Calculated properties

crystal; symmetry; case; functional; out-of-plane strain ε_⊥ for the (11-20) orientation [%]
B7P2As3Sb2; #160; biaxially strained by +2.4% in the (11-20) plane; r2SCAN; -0.588
HfZr2SiC4; #156; biaxially strained by +0.75% in the (11-20) plane; r2SCAN; -0.662